Computed values

PBEsol run on Y2CoAgBi2 (space group R3m, rhombohedral) finished: cell volume (hexagonal axes, Z = 3) = 423.9 Å³
PBEsol run on Pb2SSe (space group R-3m, rhombohedral) finished: cell volume (hexagonal axes) = 324.3 Å³, number of formula units Z = 3
MS0 run on MgCdSeTe (space group R3m) finished: cell volume (hexagonal axes) = 368.0 Å³, number of formula units Z = 3
PBE+D3(BJ) run on Sc2Bi2Se3 (space group R-3m) finished: cell volume (hexagonal axes, 21 atoms) = 546.8 Å³, volume per atom = 26.04 Å³
PBEsol run on Cd2Ge2BiAs3 (space group C2, monoclinic) finished: cell volume (16 atoms) = 431.7 Å³
PBEsol run on Nb5Mn4Rh (space group P4/mmm) finished: cell volume = 142.1 Å³, number of atoms in the cell = 10
PBEsol run on HfTaNbC3 (space group Imm2) finished: cell volume = 136.1 Å³, number of formula units Z = 2
PBE run on monoclinic GeP finished: cell volume = 588.0 Å³, number of formula units Z = 12, volume per atom = 24.50 Å³